First-principles data

According to r2SCAN, orthorhombic Ga₂V₅Nb (space group Pbam) has a ΔE_hull of 87 meV per atom, a cohesive energy of 4.63 eV atom⁻¹, a DOS(EF) of 0.77 per eV per atom, an unenhanced Sommerfeld coefficient γ of 14.64 mJ/(mol K²) and a crystal density of 7.18 g cm⁻³.
At the r2SCAN level, D019 titanium trialuminide (TiAl3) shows a ΔE_hull of 90 meV per atom, a cohesive energy of 4.22 eV atom⁻¹, a DOS(EF) of 0.54 per eV per atom, an unenhanced Sommerfeld coefficient γ of 5.12 mJ/(mol K²) and a crystal density of 3.43 g cm⁻³. Experimentally, TiAl3 (I4/mmm) has a density of 3.36 g/cm³.
According to r2SCAN, orthorhombic Al₆Pd₅Rh (space group Cmmm) has a ΔE_hull of 49 meV per atom, a cohesive energy of 4.88 eV atom⁻¹, a DOS(EF) of 0.36 per eV per atom, an unenhanced Sommerfeld coefficient γ of 10.1 mJ/(mol K²) and a crystal density of 7.85 g cm⁻³.
At the r2SCAN level, tetragonal ZnNi₃La₂Ge₄ (space group P4̄m2) shows a ΔE_hull of 7 meV per atom, a cohesive energy of 4.57 eV atom⁻¹, a DOS(EF) of 0.43 per eV per atom, an unenhanced Sommerfeld coefficient γ of 10.2 mJ/(mol K²) and a crystal density of 7.66 g cm⁻³.